DFT-r2SCAN predicts that a nitrogen-on-carbon substitution paired with a scandium-on-silicon substitution in 4H-silicon carbide has an E_b (> 0 is attractive) for N_C⁺ + Sc_Si⁻ ⇌ (N_C–Sc_Si)⁰ of 1.44 eV.